Simulation summary

Formula & Symmetry & Method & Result \\
\hline
TiRuO4 & P-421m & r2SCAN & volume of the conventional unit cell 126.2 Å³; number of atoms in the cell 12; volume per atom 10.52 Å³ \\
HfTi2Ru & P4/mmm & r2SCAN & volume of the unit cell 67.66 Å³; number of atoms in the cell 4; volume per atom 16.92 Å³ \\
Ba2PbBr3I3 & P-6 & r2SCAN & unit-cell volume (Z = 1) 324.2 Å³ \\
Mo3B2 & P4/mbm & r2SCAN & unit-cell volume 113.7 Å³; number of formula units Z 2 \\
Ti5Re3 & Pmm2 & SG4 & unit-cell volume (8 atoms) 122.7 Å³ \\
TiNbAlC & P-6m2 & PET-MAD-S 1.6 (machine-learned potential) & unit cell volume (8 atoms) 112.9 Å³; volume per atom 14.11 Å³ \\
rhombohedral Al4C3 & R-3m & LDA & cell volume V (hexagonal axes) 236.8 Å³; number of formula units Z 3; volume per atom 11.28 Å³ \\
titanium (Ti) & Fm-3m & PET-OMat-S (machine-learned potential) & unit cell volume 68.93 Å³; number of atoms in the cell 4; volume per atom 17.23 Å³ \\